{"compound": "AgHgInTe3", "space_group": "Cm", "system": "Cm order with 57% unlike pairs", "method": "B1WC", "remark": "doubtful: it includes the strain energy of another functional's geometry", "energy relative to the Cm order with 71% unlike pairs [meV/atom]": 8.612}